Simulation summary

Formula  Symmetry  System  Method  Remark  Result
LaCrGeO5  Pbam  -  r2SCAN+U  -  mean Bader basin volume (La) 17.4 Å³; mean Bader basin volume (Cr) 7.6 Å³; mean Bader basin volume (Ge) 7.3 Å³; mean Bader basin volume (O) 12.7 Å³
Tl2SeO4  Pnma  -  r²SCAN  -  hole Frohlich coupling 7.80; mean longitudinal polar phonon 23 meV
Au1 Ca1 La1 Pt1  F4̄3m, #216  -  r²SCAN  -  absorption of a small sphere in water (400 to 700 nm) 22 μm²/μm³; absorption of a small sphere in water (700 to 1350 nm) 11 μm²/μm³
Hg1 In4 P4 S1  R3m, #160  -  r2SCAN and r2SCAN+rVV10  signs depend on the cell's orientation  electrons' part of the Pockels coefficient (r22) 2.87 pm/V; electrons' part of the Pockels coefficient (r51) 2.65 pm/V; electrons' part of the Pockels coefficient (r13) 2.72 pm/V; electrons' part of the Pockels coefficient (r33) -3.78 pm/V
Fm-3m Pt(110) on R-3m TlBiTe2(0001)  -  -  r2SCAN+rVV10  this method failed a lab check: work of separation  work of separation 1.91 J/m²
Ca1 Mg2 N4 W1  Pmn2₁, #31  at 600 K  r²SCAN  -  lattice thermal conductivity (a) 9.8 W/(m K); lattice thermal conductivity (b) 6.0 W/(m K); lattice thermal conductivity (c) 7.8 W/(m K)
Ni4 Zr3  R3̄, #148  -  r²SCAN  -  resistivity times mean free path along worst axis 25.7 ×10⁻¹⁶ Ω m²
indium phosphide–In₀.₁₈₇₅Al₀.₀₆₂₅Ga₀.₇₅As heterointerface on a (001) InP substrate  -  -  HSE06 + SOC  -  electron barrier from the first layer into the second -0.160 eV; hole barrier from the first layer into the second -0.512 eV; calculated first layer's gap 1.384 eV; calculated second layer's gap 0.712 eV
Ge1 Ta1 V1  Fmmm, #69  -  GGA-PBEsol  -  lowest optical phonon at the zone centre (negative if imaginary) 92.39 cm⁻¹; electron-phonon coupling constant λ 0.826; electrons' mean free path at 300 K 1.756 nm
one-dimensional long-period superstructure PdCu3  P4/mmm  -  r²SCAN  -  resistivity times mean free path along worst axis 15.3 ×10⁻¹⁶ Ω m²
Cs1 O6 Ta1 Te1  P312, #149  -  r2SCAN shifted to the HSE06 gap  -  onset of direct absorption at 1 per μm 4.69 eV; calculated onset above band gap 0.84 eV; onset of direct absorption at 10 per μm 5.26 eV; direct absorption at 589 nm 0.00 per μm; efficiency of an ideal solar cell 0.5 μm thick by direct absorption 0.0 %
BiCdS2Br  C2/m  electrons  r2SCAN + SOC  -  Seebeck coefficient at 600 K (doping 1e+18 per cm³) -628 μV/K; Seebeck coefficient at 600 K (doping 1e+19 per cm³) -430 μV/K; Seebeck coefficient at 600 K (doping 1e+20 per cm³) -237 μV/K; Seebeck coefficient at 600 K (doping 1e+21 per cm³) -52 μV/K